First-principles data

crystal, symmetry, theory, remark, result
MgCdIn4O8, "F-43m, cubic", DFT-PBEsol, -, volume of the unit cell (56 atoms) 763.5 Å³
MgAl, R-3m, WC, -, "cell volume (hexagonal axes, Z = 3) 115.6 Å³; volume per atom 19.26 Å³"
CoCl2, "Fm-3m, cubic", optB88-vdW, not the ground state, unit cell volume 228.8 Å³; number of formula units Z 4
InAlSi2, P4/mmm, SCAN, -, cell volume V 73.45 Å³; number of formula units Z 1
CuCd2(PO4)2, "P-1, triclinic", DFT-r2SCAN, -, unit-cell volume 164.3 Å³; number of formula units Z 1; volume per atom 12.64 Å³
LaFe2AmO6, Pmn21, r2SCAN+U, -, volume of the conventional unit cell (20 atoms) 240.6 Å³; volume per atom 12.03 Å³
Sc3Zr5Co4Si8, Pm, DFT-PBEsol, -, volume of the unit cell (Z = 1) 313.2 Å³; volume per atom 15.66 Å³
USbS4, "C2/m, monoclinic", r2SCAN+rVV10, -, cell volume 313.2 Å³; number of atoms in the cell 12; volume per atom 26.10 Å³
TiNi4Al5, "P4/mmm, tetragonal", DFT (LDA), -, volume of the conventional unit cell (10 atoms) 122.0 Å³
WP2, P-6m2, DFT-r2SCAN, -, unit cell volume (Z = 1) 49.59 Å³
Cu2ZrCl6, "C2, monoclinic", DFT-r2SCAN, -, unit cell volume (18 atoms) 431.8 Å³; volume per atom 23.99 Å³
CsRbPtH4, "I-4m2, tetragonal", DFT-PBEsol, -, cell volume 306.5 Å³; number of formula units Z 2
LiRhPtGe, F-43m, DFT-r2SCAN, -, cell volume V 209.0 Å³; number of formula units Z 4
Ca2BiO2(AsO4), "Cmc2_1, orthorhombic", DFT-HSE06, -, unit cell volume 596.0 Å³; number of formula units Z 4
Li2HgSiSe4, Pmn21, r2SCAN+rVV10, -, unit cell volume (16 atoms) 379.8 Å³
Ca2(PF6)2ClF, "P-1, triclinic", DFT-HSE06, -, unit-cell volume 509.4 Å³; number of formula units Z 2
HfZrNiCo, "F-43m, cubic", DFT-r2SCAN, "doubtful: a missing or small moment may come from starting with too little spin, or none", unit cell volume (Z = 4) 252.6 Å³; volume per atom 15.79 Å³
HgTe, F-43m, DFT-r2SCAN, -, conventional cell volume 284.7 Å³; number of atoms in the cell 8
CuAgCdSnS2Te2, C2, DFT-PBEsol, -, cell volume (Z = 2) 420.9 Å³
InSb2Se2S2Cl, "C2/m, monoclinic", r2SCAN+rVV10, -, volume of the unit cell (16 atoms) 393.6 Å³
La3Au2, Fmmm, DFT-r2SCAN, -, conventional cell volume 576.2 Å³; number of formula units Z 4
chalcopyrite LiGaTe2, "I-42d, tetragonal", PET-MAD-S 1.6 (machine-learned potential), -, volume of the unit cell 478.9 Å³; number of atoms in the cell 16; volume per atom 29.93 Å³
Zn3P2O8, C2/c, DFT-PBE, -, unit cell volume (Z = 4) 715.2 Å³; volume per atom 13.75 Å³
Cr4Sb3AsO16, "Pmm2, orthorhombic", r2SCAN+U, -, unit cell volume 252.5 Å³; number of atoms in the cell 24
SiC, P3m1, MACE-MPA-0 (machine-learned potential), doubtful: it relaxed to a cell whose proportions differ from the given one's by over 8%, unit cell volume 62.02 Å³; number of atoms in the cell 6
Ge5C3, P-43m, DFT-PBE, -, unit-cell volume 118.9 Å³; number of atoms in the cell 8
Na3Bi3O8, "C2/m, monoclinic", DFT-r2SCAN, -, unit-cell volume (28 atoms) 448.0 Å³; volume per atom 16.00 Å³
KTcF8, "P4/nmm, tetragonal", DFT-r2SCAN, -, unit cell volume 263.2 Å³; number of atoms in the cell 20; volume per atom 13.16 Å³
NbW3Se8, "Pmm2, orthorhombic", PBE+D3(BJ), -, cell volume V 241.2 Å³; number of atoms in the cell 12
Sr2ZrHfO6, I4/m, DFT-PBE, -, unit cell volume 281.1 Å³; number of formula units Z 2
coesite (SiO2), -, DFT-HSE06, -, volume of the unit cell 556.2 Å³; number of formula units Z 16; volume per atom 11.59 Å³
FeCoTe2, "Imm2, orthorhombic", PET-OMat-S (machine-learned potential), -, conventional cell volume 289.8 Å³; number of atoms in the cell 16